Computed values

## amorphous HfAl2O5, Y on Hf's site
HSE results
remark: this method failed its lab check; a learned potential made the glass
SD of the (0/-1) level above E_V over sites: 0.19 eV

## half-Heusler TiPtGe [F-43m], +1.2% biaxial strain in the (110) plane
HSE results
remark: doubtful
electron effective mass: 1.73 m0

## SrSiO3 [P2_12_12_1]
r²SCAN results
remark: signs depend on the cell's orientation
piezo constant e14: -0.09 C/m²
piezo constant e25: -0.04 C/m²
piezo constant e36: -0.18 C/m²

## ordered Ga0.5Al0.5Cl2 [Pnna]
r2SCAN+rVV10 results
electron effective mass: 1.30 m0

## B4PN3 [Imm2]
r2SCAN+rVV10 results
harmonic mean of the directional hole effective masses: 0.770 m0
highest Gamma-point phonon wavenumber of the calculated cell: 1299 1/cm

## 1L-GeSe in contact with NbN(100)
r2SCAN+rVV10 results
remark: the sheet didn't stay whole
interlayer distance: 2.73 Å
work function Φ of the contact: 3.18 eV

## Au2V [P6/mmm], keeping the NbAu2 lattice
GGA-PBEsol results
remark: doubtful: a missing or small moment may come from starting with too little spin, or none
incompressibility: 143 GPa

## YAlC [Cmcm], (101) surface
r²SCAN results
specific surface energy: 0.97 J m-2

## quartz-type BAsO4 [P3_121], Cl_O, 6c site (0.13, 0.72, 0.29), most favorable growth conditions for this defect
r2SCAN with HSE06 band edges results
defect formation energy of the +1 charge state for E_F at the valence band edge: -0.21 eV
defect formation energy of the 0 charge state for E_F at the valence band edge: 4.29 eV
defect formation energy of the -1 charge state for E_F at the valence band edge: 7.84 eV

## RbAgSe4 [P212121], Se vacancy, site 4a at 0.13 0.68 0.62
r2SCAN+rVV10 with HSE06 band edges results
remark: further charges may be stable
ZPL energy for hole capture by the -1 charge state: 1.48 eV
Franck–Condon relaxation energy on hole trapping by the -1 charge state: 0.81 eV
mean phonon energy ħω for hole capture at q = -1: 9 meV
lower bound on the HR factor for hole capture at charge -1: 94.6
classical energy barrier for hole capture by multiphonon emission at charge -1: 0.14 eV
PL band maximum ħω_max for radiative capture of a VBM hole in charge state -1: 0.67 eV

## LiCrP2O7 [P21], (001) surface, ending in O over PO and O, from the bulk band edges
r2SCAN+U results
conduction band minimum below the vacuum level: 6.19 eV

## MoV2TaO6 [R3]
PET-OMat-S (machine-learned potential) results
remark: doubtful: it relaxed to a cell whose proportions differ from the given one's by over 8%
incompressibility: 147 GPa

## PtCaO3 [Cmcm]
PBE0 results
incompressibility: 171 GPa

## InBiTeS2 [P2_1/m], Sn_Bi
HSE results
remark: further charges may be stable
charge-state transition level (1+/1-) referenced to the VBM: 0.75 eV
charge-state transition level (1+/1-) under the CBM: 0.86 eV

## Rh2NiHf3 [P4/mmm]
optB86b-vdW results
cell volume per atom: 16.6 A^3/atom

## CeSrBr6 [C2/m]
r2SCAN+rVV10 results
nearest-neighbour bond length d(Ce–Br): 2.77 Å
nearest-neighbour bond length d(Sr–Br): 3.02 Å